[r2SCAN+rVV10] BaS4Sm2 (space group No. 62): unit cell volume = 742.6 Å³, number of atoms in the cell = 28